Computed values

Q: What does r²SCAN+rVV10 give for AlNaO4Si in P21/c?
A: The magnetic moment per formula unit is 0.00 μB.

Q: What does r2SCAN meta-GGA give for BaH6Mo in R-3m (remark: doubtful: it relaxed to a cell whose proportions differ from the given one's by over 8%; another spin order may be lower)?
A: The magnetic moment per formula unit is 2.56 μB.